| crystal | space group | theory | VB1–VB2 splitting [eV] |
|---|---|---|---|
| Tl₂KRb₃F₆ | #12 | r2SCAN | 0.36 |
| Y₂SrSe₄ | #62 | r²SCAN+rVV10 | 0.05 |
| Sr₃Ge₂O₇ | #139 | r2SCAN | 0.00 |
| C₇H₂NBr₂Cl | #11 | r²SCAN+rVV10 | 0.00 |
| MgPb₃Br₈ | #166 | r²SCAN+rVV10 | 0.00 |
| PbK₂S₂ | #14 | r²SCAN+rVV10 | 0.36 |
| PdBi₂CaO₆ | #146 | r2SCAN | 0.39 |
| Ca₅N₂Se₂ | #12 | r2SCAN | 0.11 |
| Ag₂RbAsSe₄ | #23 | r²SCAN+rVV10 | 1.14 |
| LaPb₂RbCl₈ | #47 | r²SCAN+rVV10 | 0.09 |
| SnCdPb₂Cl₈ | #10 | r²SCAN+rVV10 | 0.84 |
| TmDy₂Rb₃O₆ | #12 | r2SCAN | 0.00 |
| C₁₃H₁₇BrO₅S | #4 | r²SCAN+rVV10 | 0.06 |
| BiSrBa₃O₆ | #148 | r2SCAN | 1.55 |
| SnBa₂Te₂F₂ | #115 | r²SCAN+rVV10 | 0.89 |
| La₂Te₄O₁₁ | #15 | r2SCAN | 0.13 |